DFT results

DFT-LDA run on orthorhombic Ga₂Al₂As₃Sb (Fmm2) finished: E_form = -0.34 eV per atom
r2SCAN meta-GGA run on orthorhombic SrMg₅Ni₂ (Immm) finished: reflectance dip wavelength = 660 nm, reflectivity at the dip wavelength = 61 %
DFT (PBEsol) run on TbVO4 (I41/amd) (remark: doubtful: the run may have ended in a false, metastable or unconverged electronic or spin state) finished: maximum spin magnetic moment on a single atom = 5.856 μ_B
MACE-MPA-0+D3(BJ) (machine-learned potential) run on rhombohedral Cd₅Se₂Te₃ (R3m) finished: E_form = -0.43 eV per atom
r2SCAN+U run on Tl3CdNp2O9 (P-3m1) finished: plasma frequency ωp = 1.36 eV, root mean square (RMS) electron velocity on the Fermi surface = 1.74 ×10⁵ m/s, λ × ρ0 = 50.0 ×10⁻¹⁶ Ω m², ħω_p,min = 0.99 eV, maximum plasma frequency = 1.51 eV, ρλ product along the best axis = 41.2 ×10⁻¹⁶ Ω m²
r2SCAN meta-GGA run on YTi5 (P-62m) finished: average volume per atom = 19.7 A^3/atom
r2SCAN+rVV10 with HSE06 band edges run on RbErO₂ (0001)/Ca₃GeO (110) (remark: 4f levels left out) finished: VBO (RbErO₂ relative to Ca₃GeO) = -0.69 eV, CBO (RbErO₂ relative to Ca₃GeO) = 3.79 eV
HSE06 hybrid DFT run on Y3GaTe2 (Immm) finished: theoretical band-gap energy = 0.00 eV
r2SCAN meta-GGA run on Hf/O-terminated diamond (001) interface finished: interfacial energy = -6.00 J/m²
r2SCAN+U run on orthorhombic MnVSb₂O₈ (Cmmm) finished: Vzz at the Mn nucleus = -8.90 ×10²¹ V/m², ηQ(Mn) = 0.38, magnitude of e²qQ/h at the Mn site = 71.0 MHz, highest pure quadrupole resonance frequency of manganese = 20.7 MHz, Vzz at the V nucleus = -11.3 ×10²¹ V/m², ηQ(V) = 0.47
r2SCAN meta-GGA run on monoclinic YMgZn₁₁ (C2/m) finished: G = 55.9 GPa, elastic modulus (E) = 137 GPa, ν = 0.23, D_calc = 6.79 g cm⁻³, bulk modulus of elasticity = 84.4 GPa, Ranganathan–Ostoja-Starzewski anisotropy index = 0.39
r2SCAN meta-GGA run on monoclinic Cu₃Au₄Zn₂ (C2/m) finished: optical dielectric constant (real part, 633 nm) = -15, imaginary part of the dielectric function at 633 nm = 4.2
r2SCAN meta-GGA run on orthorhombic Sr₃PdGa₂ (Pnma) finished: Fermi-level density of states = 0.79 per eV per atom
r2SCAN+U run on RbNa2NpCl6 (R3) finished: distance to the convex hull = 45 meV atom⁻¹, D_calc = 3.23 g cm⁻³
r2SCAN meta-GGA run on Nd3AgSiS7 (P63), at 600 K finished: upper cut-off frequency enclosing 50% of the integrated spectral thermal conductivity κ(ω) = 45 cm-1, upper cut-off frequency enclosing 90% of the integrated spectral thermal conductivity κ(ω) = 97 cm-1
r2SCAN+U run on rhombohedral KNi(CO₃)₂ (R3̄) finished: spectral extent of optical hyperbolicity = 0.00 eV, mean ε2 over 800–2500 nm (interband only, no Drude term) = 1.8
r2SCAN+D3(BJ) run on monoclinic Hf₂PtSe₃STe₂ (Cm) finished: hole effective mass (harmonic mean over directions) = 0.279 m0, energy relative to the composition-weighted average of Hf₂PtSe₄Te₂ and Hf₂PtS₄Te₂ in their Cm forms = 11.32 meV atom⁻¹
HSE06 hybrid DFT run on tetragonal Ag₂HgSiTe₄ (I4̄) finished: theoretical min. direct gap = 1.12 eV
r2SCAN+U+rVV10 run on monoclinic CuGeO₃ (C2/m) finished: G = 32 GPa, elastic modulus (E) = 81 GPa
r2SCAN+rVV10 and r2SCAN run on trigonal YSiTe₃ (P3̄1m) finished: centre of the most intense infrared absorption band = 141 cm-1, band strength A of the most intense IR absorption = 522 km/mol, total infrared intensity = 1087 km/mol, max. polar LO freq. = 361 cm-1
r2SCAN+rVV10 run on orthorhombic La₄CoBiSb (Cmcm) finished: reflectance dip wavelength = 510 nm, reflectivity at the dip wavelength = 38 %
r2SCAN+rVV10 run on orthorhombic CsCuUSe₃ (Cmcm), (001)-oriented surface, a half layer of CsCuSe termination above Se finished: E_vac − EF = 3.78 eV
r2SCAN meta-GGA run on ScRuGa3 (Pm-3m) finished: L* = 79, color coordinate a* = -2, colour coordinate b* = 6, C*ab = 6
r2SCAN with HSE06 band edges run on rhombohedral Ba₂Zr₇O₁₆ (R3̄), Zrᵢ center, at the allowed chemical potentials that minimize its formation energy (remark: further charges may be stable) finished: formation energy at the VBM for charge state +4 = -12.22 eV, formation energy at the VBM for charge state +3 = -8.52 eV, formation energy at the VBM for charge state +2 = -4.21 eV, formation energy at the VBM for charge state 0 = 4.87 eV
r2SCAN meta-GGA run on monoclinic YSc₃S₆ (P2₁/m), T = 300 K finished: third-order anharmonic force in classically sampled thermal configurations as a percent of the harmonic force = 17, percent 4-phonon contribution to τ⁻¹ of heat-carrying phonons = 6, percentage of κ_lat carried by phonon coherences = 12
HSE06 hybrid DFT run on tetragonal Zn₃BeSe₄ (I4̄2m), Li_Zn center, 2a (0, 0, 0) finished: acceptor ionization energy (0/-) = 0.09 eV, acceptor level (0/-) below Ec = 2.89 eV
HSE06 + SOC run on trigonal La₆Ge₃S₁₄ (P3), mobile holes (h⁺) finished: peak relaxation-time-normalized power factor at 300 K = 5.7 ×10¹⁰ W/(m K² s), peak relaxation-time-normalized power factor at 600 K = 6.4 ×10¹⁰ W/(m K² s), peak relaxation-time-normalized power factor at 900 K = 5.6 ×10¹⁰ W/(m K² s)
r2SCAN meta-GGA run on LiCa2Rh3 (R-3m) finished: unscreened plasma energy of the conduction electrons = 4.48 eV, unscreened plasma energy (minimum over polarisation directions) = 1.72 eV, lowest volume plasmon energy Ep = 9.01 eV, localised surface plasmon Q factor (−ε1/ε2) for 633 nm light = 0.01, solar absorptivity of the opaque material = 39 %
r2SCAN+rVV10 with HSE06 band edges run on P-6m2 ZrTe(10-10) on P21/m HfS3(001) (remark: this method failed a lab check: a barrier's change between two metals on one substrate) finished: Schottky barrier height for electrons = 0.21 eV, Schottky barrier height for holes = 1.73 eV
DFT (PBEsol) run on rhombohedral YTlSTe (R3m) (remark: without LO-TO splitting) finished: highest phonon wavenumber at q = 0 (without LO–TO splitting) = 215 cm-1
r2SCAN + SOC run on monoclinic CsAuSe₃ (C2/c) (remark: The undoped crystal's own electrons and holes change the coefficient by 10 μV/K or more up to 10¹⁸ per cm³ at 900 K, and the second set's often at heavier doping and lower temperature too. Those values hang on the gap, and on giving electrons and holes the same relaxation time. r2SCAN usually makes a gap too narrow. HSE06 gives these bands a gap of 1.71 eV) finished: thermopower of the undoped material at 600 K assuming DOS-proportional scattering = -859 μV K⁻¹, thermopower of the undoped material at 900 K assuming DOS-proportional scattering = -553 μV K⁻¹
r2SCAN meta-GGA run on hexagonal SrNiAs (P6₃/mmc) finished: ρλ product along the least favorable axis = 162 ×10⁻¹⁶ Ω m², current spin polarization = -10 %